DFT results

| formula | space group | theory | result |
|---|---|---|---|
| Zr4NbRu5 | P4/mmm | r²SCAN | interband ε2 at 0.5 eV 64; interband ε2 at 0.75 eV 44; interband ε2 at 1 eV 30; interband ε2 at 1.25 eV 26; interband ε2 at 1.5 eV 25; interband ε2 at 2 eV 24 |
| SrNiPdAs2 | I4/mmm | r²SCAN | interband ε2 at 0.5 eV 44; interband ε2 at 0.75 eV 39; interband ε2 at 1 eV 28; interband ε2 at 1.25 eV 21; interband ε2 at 1.5 eV 17; interband ε2 at 2 eV 13 |
| Zr2TlC | P63/mmc | r²SCAN | interband ε2 at 0.5 eV 20; interband ε2 at 0.75 eV 21; interband ε2 at 1 eV 32; interband ε2 at 1.25 eV 25; interband ε2 at 1.5 eV 19; interband ε2 at 2 eV 20 |
| La4Mg3Pd | P4/mmm | r²SCAN | interband ε2 at 0.5 eV 41; interband ε2 at 0.75 eV 53; interband ε2 at 1 eV 31; interband ε2 at 1.25 eV 28; interband ε2 at 1.5 eV 23; interband ε2 at 2 eV 16 |
| antiperovskite Ca3AuN | - | r²SCAN | interband ε2 at 3 eV 6.1; interband ε2 at 5 eV 4.1 |
| BaMgAgZn2 | Imm2 | r²SCAN | interband ε2 at 0.5 eV 83; interband ε2 at 0.75 eV 53; interband ε2 at 1 eV 40; interband ε2 at 1.25 eV 28; interband ε2 at 1.5 eV 21; interband ε2 at 2 eV 7.7 |
| Rh3Al | P63/mmc | r²SCAN | interband ε2 at 0.5 eV 111; interband ε2 at 0.75 eV 68; interband ε2 at 1 eV 64; interband ε2 at 1.25 eV 67; interband ε2 at 1.5 eV 42; interband ε2 at 2 eV 31 |
| Ca2Cu4SnAs3 | P-4m2 | r²SCAN | interband ε2 at 3 eV 14; interband ε2 at 5 eV 6.6 |
| Sc2RhSn6 | Cmmm | r²SCAN | interband ε2 at 3 eV 18; interband ε2 at 5 eV 9.5 |
| LaRh2Ir | R-3m | r²SCAN | interband ε2 at 0.5 eV 105; interband ε2 at 0.75 eV 68; interband ε2 at 1 eV 48; interband ε2 at 1.25 eV 48; interband ε2 at 1.5 eV 43; interband ε2 at 2 eV 26 |
| SrLa3Pt8 | R3m | r²SCAN | interband ε2 at 0.5 eV 48; interband ε2 at 0.75 eV 45; interband ε2 at 1 eV 49; interband ε2 at 1.25 eV 26; interband ε2 at 1.5 eV 27; interband ε2 at 2 eV 21 |
| MnRuRhSn | F-43m | r²SCAN | interband ε2 at 3 eV 17; interband ε2 at 5 eV 8.7 |